DFT results

Sc4CSe [C2/c] by r2SCAN meta-GGA => magnetic moment per atom 0.05 μ_B/atom
Al3IrY10 [P63/mmc] by r2SCAN meta-GGA => density of states at the Fermi energy including spin-orbit interaction 0.91 per eV per atom, binding energy per atom relative to free atoms (SOC included) 4.54 eV per atom
LiY3Si2O8F2 [C2/c], electrons by r2SCAN + SOC => (PF/τ)_max (300 K) 3.1 ×10¹⁰ W/(m K² s), (PF/τ)_max (600 K) 6.6 ×10¹⁰ W/(m K² s), (PF/τ)_max (900 K) 8.9 ×10¹⁰ W/(m K² s)
MgGe2O5 [P-1], Cl on O's site, site 2i at 0.31 0.36 0.62, in the growth that favours it most by r2SCAN with HSE06 band edges => defect formation enthalpy with the Fermi energy at midgap 1.50 eV
Bi2RuO6 [C2/c], (001) surface by r2SCAN meta-GGA (remark: perhaps lowered by a distortion) => γ_surf 0.89 J/m²
RbYO2 [R-3m] by r2SCAN meta-GGA => electronic dielectric constant 3.44, ionic part of the relative permittivity 10.6, index of refraction (n) 1.86, refractive index anisotropy (Δn) 0.097, reflectivity below the band gap 0.090, electronic polarizability volume 7.32 Å³ per formula unit
Sr4Hf3ZrO12 [P-1] by r2SCAN meta-GGA => convex hull distance ΔE_hull 0.0 meV atom⁻¹, E_coh per atom 6.94 eV per atom, mass per unit volume 7.08 g cm⁻³, formation energy per atom including spin-orbit coupling -3.635 eV per atom
GaRhLa [Pnma] by r2SCAN meta-GGA => shear modulus μ 33.5 GPa, Young's modulus 89.2 GPa, Poisson coefficient 0.33, mass per unit volume 8.28 g cm⁻³, bulk modulus of elasticity 88.9 GPa, A_U 0.27
Cd3NaRbO4 [Cm] by DD-r2SCANH with spin-orbit coupling => minimum direct energy gap less the fundamental gap with the dielectric-dependent hybrid DD-r²SCANH 0.00 eV
In5As2Sb3 [I-4m2] by HISS+SOC => theoretical lowest direct bandgap 0.217 eV; vs observed: InAs0.4Sb0.6 (alloy, F-43m): optical gap = 0.1 eV (298 K, approximate composition of gap minimum; may be raised by Moss-Burstein shift, optical absorption)
Cr2MnSe4 (100) [C2/m], terminated by a half-occupied layer of Mn, with 2 Se beneath by r2SCAN meta-GGA => average surface energy 0.55 J/m², mean direction-averaged surface stress (tensile positive) -0.1 N/m
Tm3PrS6 [P21/m] by r2SCAN meta-GGA => bulk-to-shear modulus ratio 2.04, P-wave velocity V_P 4.69 km/s, transverse sound velocity 2.55 km/s, Debye velocity 2.85 km/s, Debye temperature T_D 298 K, minimal lattice thermal conductivity (k_min) 0.67 W m⁻¹ K⁻¹
CuAs2F8 [C2/m] by r2SCAN+rVV10 => theoretical smallest direct band-gap energy E_g,dir 1.97 eV
gadolinium scandate [Imma] by r2SCAN meta-GGA => 11 component of the elastic stiffness tensor in Voigt notation 275 GPa, 12 component of the elastic stiffness tensor in Voigt notation 82.3 GPa, 13 component of the elastic stiffness tensor in Voigt notation 123 GPa, 22 component of the elastic stiffness tensor in Voigt notation 243 GPa, 23 component of the elastic stiffness tensor in Voigt notation 126 GPa, 33 component of the elastic stiffness tensor in Voigt notation 360 GPa
amorphous Si67B21Al12 oxide by r2SCAN+rVV10 (remark: a learned potential made the glass) => mass density ρ_m 2.221 g cm⁻³, Young's modulus 64.982 GPa, mean cation coordination number 3.806, bond length averaged over all bonds 1.592 Å, formation energy -2.894 eV per atom
Zr3O3N2 [Cm], N_i center by r2SCAN with HSE06 band edges (remark: further charges may be stable) => PL FWHM (300 K, electron capture, initial charge 0) 0.69 eV